Within r2SCAN+rVV10, Ni2WSe4 [I-42m] (at 600 K) is found to have an intragrain lattice thermal conductivity along a for a grain size of 100 nm of 1.8 W m⁻¹ K⁻¹, an intragrain lattice thermal conductivity along b for a grain size of 100 nm of 1.8 W m⁻¹ K⁻¹ and a lattice thermal conductivity along the c axis within a single 100 nm grain of 0.34 W m⁻¹ K⁻¹.
Hf2Ni2InBi [I-42d] (at 600 K) was studied in DFT (r2SCAN), where its intragrain lattice thermal conductivity along a for a grain size of 100 nm equals 4.4 W m⁻¹ K⁻¹, its intragrain lattice thermal conductivity along b for a grain size of 100 nm equals 4.4 W m⁻¹ K⁻¹ and its lattice thermal conductivity along the c axis within a single 100 nm grain equals 3.9 W m⁻¹ K⁻¹.
Within DFT (r2SCAN), rhombohedral Ba3GaB3O9 [R-3] (absolute temperature 300 K) is found to have an intragrain lattice thermal conductivity along a for a grain size of 100 nm of 1.8 W m⁻¹ K⁻¹, an intragrain lattice thermal conductivity along b for a grain size of 100 nm of 1.8 W m⁻¹ K⁻¹ and a lattice thermal conductivity along the c axis within a single 100 nm grain of 2.5 W m⁻¹ K⁻¹.
Within DFT (r2SCAN), monoclinic PrSc3(BO3)4 (praseodymium scandium borate) [C2/c] (absolute temperature 600 K) is found to have an intragrain lattice thermal conductivity along a for a grain size of 100 nm of 1.9 W m⁻¹ K⁻¹, an intragrain lattice thermal conductivity along b for a grain size of 100 nm of 2.3 W m⁻¹ K⁻¹ and a lattice thermal conductivity along the c axis within a single 100 nm grain of 1.6 W m⁻¹ K⁻¹.
Within DFT (r2SCAN), monoclinic MgV2O6 (magnesium metavanadate) [C2/m] (absolute temperature 300 K) is found to have an intragrain lattice thermal conductivity along a for a grain size of 100 nm of 2.3 W m⁻¹ K⁻¹, an intragrain lattice thermal conductivity along b for a grain size of 100 nm of 4.5 W m⁻¹ K⁻¹ and a lattice thermal conductivity along the c axis within a single 100 nm grain of 2.9 W m⁻¹ K⁻¹.
pyroxene NaGe2VO6 (absolute temperature 300 K) was studied in r2SCAN+U, where its intragrain lattice thermal conductivity along a for a grain size of 100 nm equals 3.0 W m⁻¹ K⁻¹, its intragrain lattice thermal conductivity along b for a grain size of 100 nm equals 3.2 W m⁻¹ K⁻¹ and its lattice thermal conductivity along the c axis within a single 100 nm grain equals 4.8 W m⁻¹ K⁻¹.
MgHgSn2P4 [I-4] (at 600 K) was studied in r2SCAN+rVV10, where its intragrain lattice thermal conductivity along a for a grain size of 100 nm equals 1.2 W m⁻¹ K⁻¹, its intragrain lattice thermal conductivity along b for a grain size of 100 nm equals 1.2 W m⁻¹ K⁻¹ and its lattice thermal conductivity along the c axis within a single 100 nm grain equals 0.89 W m⁻¹ K⁻¹.
KV5Se8 [Cm] (at 600 K) was studied in DFT (r2SCAN), where its intragrain lattice thermal conductivity along a for a grain size of 100 nm equals 0.63 W m⁻¹ K⁻¹, its intragrain lattice thermal conductivity along b for a grain size of 100 nm equals 1.3 W m⁻¹ K⁻¹ and its lattice thermal conductivity along the c axis within a single 100 nm grain equals 0.55 W m⁻¹ K⁻¹.
Within DFT (r2SCAN), orthorhombic Al2Ba3N4 [Pnna] (absolute temperature 600 K) is found to have an intragrain lattice thermal conductivity along a for a grain size of 100 nm of 0.93 W m⁻¹ K⁻¹, an intragrain lattice thermal conductivity along b for a grain size of 100 nm of 3.5 W m⁻¹ K⁻¹ and a lattice thermal conductivity along the c axis within a single 100 nm grain of 0.92 W m⁻¹ K⁻¹.
tetragonal MgIn2S4 (magnesium thioindate) [I-42m] (absolute temperature 300 K) was studied in r2SCAN+rVV10, where its intragrain lattice thermal conductivity along a for a grain size of 100 nm equals 5.0 W m⁻¹ K⁻¹, its intragrain lattice thermal conductivity along b for a grain size of 100 nm equals 5.0 W m⁻¹ K⁻¹ and its lattice thermal conductivity along the c axis within a single 100 nm grain equals 2.8 W m⁻¹ K⁻¹.
Within DFT (r2SCAN), monoclinic NaCuO2 (sodium cuprate(III)) [C2/m] (absolute temperature 300 K) is found to have an intragrain lattice thermal conductivity along a for a grain size of 100 nm of 4.2 W m⁻¹ K⁻¹, an intragrain lattice thermal conductivity along b for a grain size of 100 nm of 31 W m⁻¹ K⁻¹ and a lattice thermal conductivity along the c axis within a single 100 nm grain of 5.0 W m⁻¹ K⁻¹.
MgZnO2 [P3m1] (at 300 K) was studied in DFT (r2SCAN), where its intragrain lattice thermal conductivity along a for a grain size of 100 nm equals 8.8 W m⁻¹ K⁻¹, its intragrain lattice thermal conductivity along b for a grain size of 100 nm equals 8.8 W m⁻¹ K⁻¹ and its lattice thermal conductivity along the c axis within a single 100 nm grain equals 4.9 W m⁻¹ K⁻¹.
Within r2SCAN+rVV10, beta-BiKP2Se6 (absolute temperature 300 K) is found to have an intragrain lattice thermal conductivity along a for a grain size of 100 nm of 0.33 W m⁻¹ K⁻¹, an intragrain lattice thermal conductivity along b for a grain size of 100 nm of 0.37 W m⁻¹ K⁻¹ and a lattice thermal conductivity along the c axis within a single 100 nm grain of 0.26 W m⁻¹ K⁻¹.
Within DFT (r2SCAN), quartz-type gallium(III) arsenate (absolute temperature 600 K) is found to have an intragrain lattice thermal conductivity along a for a grain size of 100 nm of 1.4 W m⁻¹ K⁻¹, an intragrain lattice thermal conductivity along b for a grain size of 100 nm of 1.4 W m⁻¹ K⁻¹ and a lattice thermal conductivity along the c axis within a single 100 nm grain of 2.3 W m⁻¹ K⁻¹.
ZnNiTiO4 [Imma] (at 300 K) was studied in r2SCAN+U, where its intragrain lattice thermal conductivity along a for a grain size of 100 nm equals 5.6 W m⁻¹ K⁻¹, its intragrain lattice thermal conductivity along b for a grain size of 100 nm equals 9.0 W m⁻¹ K⁻¹ and its lattice thermal conductivity along the c axis within a single 100 nm grain equals 4.9 W m⁻¹ K⁻¹.
Within r2SCAN+U, orthorhombic FeOF (iron(III) oxyfluoride) [Pnma] (absolute temperature 300 K) is found to have an intragrain lattice thermal conductivity along a for a grain size of 100 nm of 4.0 W m⁻¹ K⁻¹, an intragrain lattice thermal conductivity along b for a grain size of 100 nm of 8.7 W m⁻¹ K⁻¹ and a lattice thermal conductivity along the c axis within a single 100 nm grain of 4.1 W m⁻¹ K⁻¹.